1. orthorhombic FeCaO₃ (No. 62): r2SCAN+rVV10 unit cell volume 208.6 Å³, number of atoms in the cell 20
2. hexagonal Ga₃Cu₃Pd (No. 176): PET-OMAD-S (machine-learned potential) volume of the conventional unit cell 186.1 Å³, number of atoms in the cell 14
3. orthorhombic Hf₃SrBa₂O₉ (No. 65): MACE-MPA-0 (machine-learned potential) unit cell volume (Z = 2) 439.3 Å³
4. monoclinic SnHfO₄ (No. 11): SevenNet-0+D3(BJ) (machine-learned potential) unit cell volume 140.5 Å³, number of formula units Z 2
5. beta-HgS (F-43m): r2SCAN cell volume V (8 atoms) 209.3 Å³
6. rhombohedral Ir₈YSr₃ (No. 160): r2SCAN unit cell volume (hexagonal axes, Z = 3) 673.6 Å³
7. orthorhombic Al₄GaSb₅ (No. 44): PBEsol cell volume V 583.9 Å³, number of formula units Z 2
8. orthorhombic Ta₂Zn₂NF₁₁ (No. 65): HSE06 conventional cell volume (Z = 6) 1521 Å³
9. rhombohedral Al₃Pd₄Ti (No. 166): EAM (force field) volume of the conventional unit cell (hexagonal axes, 24 atoms) 393.4 Å³, volume per atom 16.39 Å³
10. monoclinic Ti₂HfN₂ (No. 12): PBEsol unit cell volume 120.8 Å³, number of formula units Z 2
11. orthorhombic CPN₃ (No. 63): r2SCAN+rVV10 unit cell volume 225.8 Å³, number of atoms in the cell 20
12. orthorhombic AlIn₂P₃ (No. 44): PET-OMat-S (machine-learned potential) conventional cell volume (12 atoms) 292.2 Å³, volume per atom 24.35 Å³